## AlBN2 (P-6m2)
r²SCAN+rVV10 results
unit cell volume (Z = 1): 44.39 Å³

## C9H6AuClN3PS3 (P-1)
r²SCAN+D3(BJ) results
unit cell volume (48 atoms): 665.2 Å³